Computed values

## CuFeSeTe (R3m)
DFT (PBEsol) results
remark: another spin order may be lower
magnetic moment: 2.66 μB per formula unit

## AgInS2 (#33)
r2SCAN meta-GGA results
magnetic moment per formula unit: 0.00 μB

## CuSnZnMnSe4 (#5)
DFT (PBEsol) results
remark: another spin order may be lower
magnetic moment per formula unit: 4.20 μB

## Rb3Bi2Br9 (R3)
r2SCAN meta-GGA results
total magnetic moment per formula unit: 0.00 μB